Simulation summary

Compound	Symmetry	System	Functional	Remark	Result
RhNiMg	Imma	-	DFT (r2SCAN)	-	CIE L* 84; a* 2; b* value 3; metric chroma C*_ab 4
CaYNiO4	I4mm	-	r²SCAN+U	-	bare Drude plasma energy 2.11 eV; minimum unscreened plasma energy over polarizations 0.84 eV; energy of the lowest-lying plasmon 1.90 eV; width of the transparent window on the high-energy side of the plasmon 0.00 eV; solar absorptance α_s (opaque) 76 %; visible transmittance T_vis at a film thickness of 10 nm 85 %
Ba5BiAs2	I4/mcm	-	r²SCAN+rVV10	-	size of the As NMR quadrupolar coupling C_Q 18.6 MHz; highest nuclear quadrupole resonance frequency of arsenic 10.7 MHz
HfFeGa5	P4/mmm	-	DFT (r2SCAN)	without LO-TO splitting	highest optical phonon frequency at Γ 302 cm⁻¹
GdPb4Sb3O13	R3m	-	DFT (r2SCAN)	-	hole effective density of states (Nv) at room temperature 4.1e+20 cm⁻³; VB1–VB2 splitting in the spin channel of the VBM 0.05 eV; energy distance to the opposite-spin VBM 0.11 eV
Pd3P on AlGaN2(0001)	-	-	r²SCAN with HSE06 band edges	this method failed its lab check	electron Schottky barrier 1.82 eV; hole Schottky barrier 2.36 eV
Cs3Tl2InCl6	C2/m	-	r²SCAN+rVV10 shifted to the HSE06 gap	-	refractive index at 589 nm normal to the ab plane 1.86; index of refraction for b-polarized light (589 nm) 1.87; a-axis refractive index at 589 nm 1.87
ScSe	P63/mmc	-	DFT (r2SCAN)	-	lattice constant a 3.821 Å; unit-cell edge length c 12.90 Å; density ρ 5.048 g cm⁻³; mean nearest-neighbor separation 2.704 Å; minimum nearest-neighbour distance for Sc 2.675 Å
Ca2AsI	R-3m	-	r²SCAN+rVV10	-	Bader partial charge averaged over Ca sites 1.45 e; Bader partial charge averaged over As sites -2.03 e; Bader partial charge averaged over I sites -0.86 e
MnCuOSe	P4/nmm	-	r²SCAN+rVV10	-	magnetic moment per atom 0.00 μB per atom
fcc RuH	-	-	DFT (r2SCAN)	-	enthalpy of formation 0.14 eV/atom
Ga2ZnIrBa	P4/mmm	-	DFT (r2SCAN)	-	compression modulus 84 GPa
Ta2Ir5Rh	Amm2	-	optB88-vdW	-	calculated band gap 0.00 eV
BaEr2CoO5	Pnma	-	hybrid DFT (HSE06)	4f levels left out	calculated band gap 3.89 eV
Na2BO3H	Pnma	-	DFT (r2SCAN)	-	b-axis electron effective mass 0.42 m₀; electron effective mass along the a axis 0.58 m₀; conduction-band effective mass along c 0.61 m₀
YScO3	Pnma	N on O's site, site 8d at 0.19 0.57 0.69	r²SCAN with HSE06 band edges	further charges may be stable	zero-phonon line for electron capture in charge state 0 4.24 eV; Franck–Condon relaxation energy on electron trapping by the 0 charge state 1.15 eV; mean phonon energy E_ph for capture of an electron by the 0 charge state 56 meV; lower-bound estimate of the Huang–Rhys parameter S for electron trapping in charge state 0 20.4; peak emission energy E_em for electron capture at charge 0 (if radiative) 3.08 eV
Zn4Pd2Ir	I4/mmm	Ir-193 Mossbauer data	DFT (r2SCAN)	-	δ(Ir) relative to metallic Ir -0.64 mm/s
Ir2TaMg	Fm-3m	-	DFT (r2SCAN)	-	density of states N(E) averaged over approximately E_F ± 0.2 eV 0.887 states/eV per atom; mean magnitude of the group velocity on the Fermi surface 3.285 10⁵ m/s; Drude plasma energy ħω_p averaged over directions 4.594 eV; direction-averaged resistivity scaling figure of merit (ρ_0λ) 9.277 10⁻¹⁶ Ω m²
NiSi	Pmmn	at 300 K	DFT (r2SCAN)	metallic, and in good metals electrons carry most of the heat; the lattice part leaves out scattering by electrons, so may be too high	Wiedemann–Franz estimate of κ_e at room temperature 76 W/(m·K); κ_L ∥ a (within one 100 nm grain) 8.8 W/(m·K); intragrain lattice thermal conductivity along b for a grain size of 100 nm 10 W/(m·K); intragrain lattice thermal conductivity along c for a grain size of 100 nm 12 W/(m·K)
beta′-MoO3	-	point defect Va_O, site 4e at 0.21 0.05 0.5	r²SCAN with HSE06 band edges	further charges may be stable	N_unpaired (q = +2) 0.00; N_unpaired (q = +1) 1
Mg2RaSe3	Immm	-	r²SCAN+rVV10	-	b-axis hole mass m_h,b 0.25 m₀; hole effective mass along the c axis 0.72 m₀; m_h* along a 1.1 m₀
MgRb4F6	R-3c	-	DFT (r2SCAN)	-	B/G ratio 1.82; longitudinal wave velocity 3.75 km/s; transverse elastic wave velocity v_t 2.11 km/s; average sound velocity 2.35 km/s; Debye temperature 263 K; minimum lattice thermal conductivity 0.63 W/(m·K)
PdSnS	Pca21	electrons	r²SCAN + SOC	The undoped crystal's own electrons and holes change the coefficient by 10 μV/K or more up to 10¹⁸ per cm³ at 300 K, up to 10¹⁹ at 600 K and up to 10²⁰ at 900 K, and the second set's often at heavier doping and lower temperature too. Those values hang on the gap, and on giving electrons and holes the same relaxation time. r2SCAN usually makes a gap too narrow. HSE06 gives these bands a gap of 0.33 eV	maximum PF/τ at room temperature with a Seebeck coefficient of at least 100 μV/K in magnitude 10 ×10¹⁰ W/(m K² s)
Al4W	Cm	-	DFT (r2SCAN)	-	DOS(E_F) (with SOC) 0.31 per eV per atom; cohesive energy E_c including the spin-orbit interaction 4.54 eV/atom